Calculated properties

La2W2O9 (P-1), neutral O vacancy, site 2i at 0.36 0.2 0.05, O-rich by r2SCAN -> E_f (unrelaxed) 5.40 eV, change in net magnetisation 0.0 Bohr magnetons
Ag2O4SiZn (I-4, tetragonal), neutral vacant silicon site (VSi), in the silicon-rich limit by r2SCAN -> E_f (unrelaxed) 14.79 eV
NbS2Sn (P63/mmc, hexagonal), neutral vacant sulfur site (VS), in the sulfur-rich limit by r2SCAN -> E_f (unrelaxed) 3.90 eV, change in net magnetisation 0.0 Bohr magnetons